tetragonal NiGeTaO₆ (P4₂nm, #102) / r2SCAN+U / average Bader volume per Ni atom: 7.7 Å3 / average Bader volume per Ge atom: 6.0 Å3 / average Bader volume per Ta atom: 8.9 Å3 / average Bader volume per O atom: 11.6 Å3
monoclinic C₁₅H₁₈ClNO₂ (P2₁, #4) / r2SCAN+rVV10 / average Bader volume per C atom: 8.9 Å3 / average Bader volume per H atom: 5.9 Å3 / average Bader volume per O atom: 17.1 Å3 / average Bader volume per N atom: 8.5 Å3 / average Bader volume per Cl atom: 29.3 Å3
monoclinic CaMnF₅ (P2₁/c, #14) / r2SCAN+U / average Bader volume per Ca atom: 12.0 Å3 / average Bader volume per Mn atom: 7.6 Å3 / average Bader volume per F atom: 15.9 Å3
CaRuSb2 (P4/nmm) / r2SCAN meta-GGA / average Bader volume per Ca atom: 14.3 Å3 / average Bader volume per Ru atom: 20.5 Å3 / average Bader volume per Sb atom: 31.4 Å3
tetragonal RuCuSn₄ (I4/mcm, #140) / r2SCAN meta-GGA / average Bader volume per Ru atom: 18.8 Å3 / average Bader volume per Cu atom: 14.5 Å3 / average Bader volume per Sn atom: 21.9 Å3
tetragonal Sr₂CaAu₄Al₃ (P4̄m2, #115) / r2SCAN meta-GGA / average Bader volume per Sr atom: 19.8 Å3 / average Bader volume per Ca atom: 13.9 Å3 / average Bader volume per Au atom: 34.8 Å3 / average Bader volume per Al atom: 13.2 Å3
Sr2MnPaS6 (P21/c) / r2SCAN meta-GGA / average Bader volume per Sr atom: 18.8 Å3 / average Bader volume per Mn atom: 10.3 Å3 / average Bader volume per Pa atom: 18.5 Å3 / average Bader volume per S atom: 28.5 Å3
orthorhombic CrNi₂ (Cmcm, #63) / r2SCAN meta-GGA / average Bader volume per Cr atom: 10.0 Å3 / average Bader volume per Ni atom: 11.6 Å3
Mg3Ni2Ag (P4/mmm) / r2SCAN meta-GGA / average Bader volume per Mg atom: 5.7 Å3 / average Bader volume per Ni atom: 23.7 Å3 / average Bader volume per Ag atom: 26.7 Å3
Ag5MgS4 (Immm) / r2SCAN meta-GGA / average Bader volume per Ag atom: 19.2 Å3 / average Bader volume per Mg atom: 5.8 Å3 / average Bader volume per S atom: 22.9 Å3
tetragonal TbFe₄Al₉Si₆ (P4₂/nmc, #137) / r2SCAN meta-GGA / average Bader volume per Tb atom: 15.4 Å3 / average Bader volume per Fe atom: 21.1 Å3 / average Bader volume per Al atom: 7.7 Å3 / average Bader volume per Si atom: 18.3 Å3
monoclinic Sc₂Ti₄Ga₃C₃ (C2/c, #15) / r2SCAN meta-GGA / average Bader volume per Sc atom: 11.1 Å3 / average Bader volume per Ti atom: 9.7 Å3 / average Bader volume per Ga atom: 23.0 Å3 / average Bader volume per C atom: 14.1 Å3
tetragonal ZnInAlS₄ (I4̄, #82) / r2SCAN meta-GGA / average Bader volume per Zn atom: 13.2 Å3 / average Bader volume per In atom: 18.5 Å3 / average Bader volume per Al atom: 5.3 Å3 / average Bader volume per S atom: 30.0 Å3
Ca2PdAuP2 (P-6m2) / r2SCAN meta-GGA / average Bader volume per Ca atom: 13.5 Å3 / average Bader volume per Pd atom: 22.7 Å3 / average Bader volume per Au atom: 25.4 Å3 / average Bader volume per P atom: 23.6 Å3
orthorhombic La₄SbS₃ (Pmmm, #47) / r2SCAN+rVV10 / average Bader volume per La atom: 23.3 Å3 / average Bader volume per Sb atom: 39.6 Å3 / average Bader volume per S atom: 29.7 Å3
FrCm2Cl8 (Cmmm) / r2SCAN+rVV10 / average Bader volume per Fr atom: 41.6 Å3 / mean atomic basin volume of curium from Bader analysis: 18.2 Å3 / average Bader volume per Cl atom: 28.9 Å3